DFT results

Q: What does DFT-LDA give for NiCoSi2 (P4/mmm, No. 123)?
A: The unit cell volume (4 atoms) is 41.82 Å³.

Task: estimate the r2SCAN meta-GGA result for WAl (Fd-3m).
Answer: unit cell volume (16 atoms) 240.6 Å³

Q: What does r2SCAN meta-GGA give for BaCu6P2 (P4/mmm, No. 123)?
A: The unit cell volume (Z = 1) is 144.1 Å³ and the volume per atom is 16.01 Å³.

Task: estimate the r2SCAN meta-GGA result for MgNi2H3 (I4/mmm, No. 139).
Answer: unit cell volume 92.76 Å³ and number of formula units Z 2

Task: estimate the r2SCAN+rVV10 result for LiIn3As2Se2 (P-4m2, No. 115).
Answer: unit cell volume 215.5 Å³, number of formula units Z 1 and volume per atom 26.94 Å³

Task: estimate the r2SCAN meta-GGA result for YThGa4 (P6/mmm).
Answer: unit cell volume 128.8 Å³ and number of formula units Z 1

Task: estimate the HISS result for NbMoCr2C2 (P4mm).
Answer: unit cell volume 65.40 Å³ and number of formula units Z 1

Task: estimate the DFT (PBEsol) result for Ti2CN (Pmmn).
Answer: unit cell volume 76.78 Å³ and number of formula units Z 2

Task: estimate the r2SCAN+U result for Mn2GeWO6 (P1, No. 1).
Answer: unit cell volume (Z = 1) 111.7 Å³

Q: What does MACE-MPA-0+D3(BJ) (machine-learned potential) give for Na2LiBiO4 (Fmmm, No. 69)?
A: The unit cell volume (Z = 4) is 404.3 Å³.

Task: estimate the r2SCAN meta-GGA result for ScAgAu2Zn2 (P-3m1, No. 164).
Answer: unit cell volume 102.7 Å³ and number of formula units Z 1

Q: What does SCAN give for cubic Ag3PO4?
A: The unit cell volume (16 atoms) is 216.2 Å³.

Task: estimate the DFT (PBEsol) result for Nb3Pd (Pm-3n).
Answer: unit cell volume 134.8 Å³, number of atoms in the cell 8 and volume per atom 16.85 Å³

Task: estimate the MACE-MPA-0 (machine-learned potential) result for PtNi2Si4 (R-3m, No. 166).
Answer: unit cell volume (hexagonal axes) 292.5 Å³, number of atoms in the cell 21 and volume per atom 13.93 Å³

Task: estimate the r2SCAN meta-GGA result for Na2Sr2Ti4VSi2O16(PO4) (P1, No. 1).
Answer: unit cell volume (Z = 1) 385.3 Å³

Task: estimate the DFT (PBEsol) result for Pb4S2SeTe (Cm, No. 8).
Answer: unit cell volume (16 atoms) 450.2 Å³ and volume per atom 28.14 Å³